First-principles data

* RbLaPo₂ [R-3m, rhombohedral]: r2SCAN+rVV10 La quadrupolar coupling constant CQ (absolute value) 6.50 MHz, position of the highest-frequency peak in the lanthanum NQR spectrum 1.39 MHz, EFG tensor eigenvalue Vzz for Po 1.16 ×10²¹ V/m², (Vxx − Vyy)/Vzz at the Po site 0.00